Calculated properties

NiAg7 (space group Fm-3m, #225) by vdW-DF3-opt2 (remark: doubtful) => density of electronic states g(E) within roughly 0.4 eV on either side of the Fermi level 0.378 states/eV per atom
Y3Co4As4 (space group Immm, #71) by HISS => density of electronic states g(E) within roughly 0.4 eV on either side of the Fermi level 0.267 states/eV per atom
GeSi3C3Sn (space group P3m1, #156), -3% uniaxial deformation along [0001], cell otherwise fixed by rMS-RPBEl => density of electronic states g(E) within roughly 0.4 eV on either side of the Fermi level 0.109 states/eV per atom, uniaxial normal stress (compression negative) -11.04 GPa
Sr2Au5Al5 (space group Pmmm, #47), Pd_Au defect (next to 6 Al), 1 out of 10 by HSEsol => density of electronic states g(E) within roughly 0.4 eV on either side of the Fermi level 0.331 states/eV per atom